Computed values

MACE-MPA-0 (machine-learned potential) run on tetragonal Ba₃Sc₂Cu₂O₅S₂ [I4/mmm] finished: conventional cell volume = 476.6 Å³, number of formula units Z = 2, volume per atom = 17.02 Å³
r²SCAN+rVV10 run on MgNiFeSnSe4 [Pmmm] finished: conventional cell volume = 344.5 Å³, number of formula units Z = 2, volume per atom = 21.53 Å³
r2SCAN meta-GGA run on Sc5Al4 [C2/m] finished: conventional cell volume (Z = 2) = 388.1 Å³
DFT-LDA run on cubic calcium scandate [Fd3̄m] finished: conventional cell volume (56 atoms) = 715.7 Å³
r²SCAN+rVV10 run on WCl6 [P-31m] finished: conventional cell volume (Z = 1) = 175.3 Å³, volume per atom = 25.04 Å³
GGA-PBE run on hexagonal ScCr₆AlGe₅ [P6̄m2] finished: conventional cell volume = 183.2 Å³, number of atoms in the cell = 13
r²SCAN+D3(BJ)-ATM run on SrO [P63mc] finished: conventional cell volume = 172.2 Å³, number of atoms in the cell = 8
r2SCAN meta-GGA run on tetragonal ErNi₂Si₂ [P4/nmm] finished: conventional cell volume = 143.7 Å³, number of atoms in the cell = 10
GGA-PBEsol run on trigonal Ca₅LaGe₃ [P3m1] finished: conventional cell volume = 271.6 Å³, number of formula units Z = 1, volume per atom = 30.18 Å³
r²SCAN+rVV10 run on NiIn31Te16S32 [Cm] finished: conventional cell volume = 4912 Å³, number of atoms in the cell = 160
GGA-PBEsol run on tetragonal Sr₂HfTiO₆ [P4/mbm] finished: conventional cell volume = 253.5 Å³, number of formula units Z = 2, volume per atom = 12.67 Å³
r2SCAN meta-GGA run on monoclinic ScGa₂AlSb₄ [C2/m] finished: conventional cell volume (Z = 2) = 390.2 Å³
GGA-PBEsol run on tetragonal Hf₂TiAg [P4/mmm] finished: conventional cell volume (Z = 1) = 75.78 Å³
GGA-PBEsol run on Na2Te [Fm-3m] finished: conventional cell volume = 381.8 Å³, number of formula units Z = 4
rigid-ion Morse (force field) run on orthorhombic zirconium silicate [Imm2] finished: conventional cell volume = 603.5 Å³, number of atoms in the cell = 24
rVV10 run on defect chalcopyrite HgIn₂Te₄ finished: conventional cell volume (Z = 2) = 515.1 Å³
vdW-DF-C09 run on rhombohedral Zr₃Ge₃N₈ [R3] (remark: doubtful: it relaxed to a cell whose proportions differ from the given one's by over 8%) finished: conventional cell volume (hexagonal axes, Z = 3) = 526.8 Å³
GGA-PBEsol run on orthorhombic Co₃Pt₃Ni₂ [Immm] finished: conventional cell volume (Z = 2) = 197.5 Å³, volume per atom = 12.34 Å³
MS2 run on tetragonal BaMgO₂ [P4/nmm] finished: conventional cell volume (8 atoms) = 119.6 Å³
r2SCAN meta-GGA run on cubic MgRh₂Sn [Fm3̄m] finished: conventional cell volume = 248.2 Å³, number of formula units Z = 4
r²SCAN+U run on Na2AgPuI6 [R3] finished: conventional cell volume (hexagonal axes, 30 atoms) = 1152 Å³
HISS+SOC run on tetragonal BaMg₂AgAu [I4mm] finished: conventional cell volume = 263.7 Å³, number of formula units Z = 2
PET-OMAD-S (machine-learned potential) run on orthorhombic Ga₂Al₃ [Immm] finished: conventional cell volume = 165.7 Å³, number of formula units Z = 2
EAM (force field) run on tetragonal Au₅Ni [P4/mmm] finished: conventional cell volume (6 atoms) = 96.08 Å³